First-principles data

Calculations on TlPN$_{2}$ (Fd-3m, no. 227) with rVV10 yield a bulk modulus B$_{0}$ of 174 GPa.
With r²SCAN+rVV10, we obtain for Ba$_{6}$S$_{5}$ (C2/m, no. 12) a bulk modulus B$_{0}$ of 36 GPa.
Calculations on Y3Pd2Zn7 (R-3m) with r2SCAN yield a bulk modulus B$_{0}$ of 91 GPa.
With r2SCAN, we obtain for Zr$_{4}$Ni$_{2}$S (C2/m, no. 12) a bulk modulus B$_{0}$ of 132 GPa.
With r2SCAN, we obtain for Zr$_{2}$Co$_{2}$In (Cmmm, no. 65) a bulk modulus B$_{0}$ of 115 GPa.
With PET-MAD-S 1.6+D3(BJ) (machine-learned potential), we obtain for In3GaAl2P6 (P3m1) a bulk modulus B$_{0}$ of 75 GPa.
With r2SCAN, we obtain for CaZnSi$_{3}$O$_{8}$ (P-1, no. 2) a bulk modulus B$_{0}$ of 84 GPa.
With PET-OMat-S (machine-learned potential), we obtain for FeCo$_{6}$Ge (P-6m2, no. 187) a bulk modulus B$_{0}$ of 120 GPa.
Calculations on Mo$_{2}$IrNi (I4/mmm, no. 139) with PBEsol yield a bulk modulus B$_{0}$ of 299 GPa.
Calculations on CsGaS2-mC16 (C2/c) with r2SCAN yield a bulk modulus B$_{0}$ of 16 GPa.
Calculations on NaCl-type RbI with r²SCAN+D4 yield a bulk modulus B$_{0}$ of 12 GPa. Experimentally, it has a bulk modulus of 10.8 GPa (298 K, compressibility).
With MACE-MPA-0 (machine-learned potential), we obtain for YMgAl$_{4}$ (F-43m, no. 216) a bulk modulus B$_{0}$ of 72 GPa.
Calculations on Y$_{2}$AgIn$_{2}$ (C2/m, no. 12) with r2SCAN yield a bulk modulus B$_{0}$ of 68 GPa.
With PBEsol, we obtain for MgCd$_{2}$SSe$_{2}$ (P3m1, no. 156) a bulk modulus B$_{0}$ of 73 GPa.
With r2SCAN, we obtain for GdNi$_{4}$Cd (F-43m, no. 216) a bulk modulus B$_{0}$ of 142 GPa.
Calculations on Ba$_{10}$Ge$_{7}$O$_{3}$ (P-6m2, no. 187) with r2SCAN yield a bulk modulus B$_{0}$ of 39 GPa.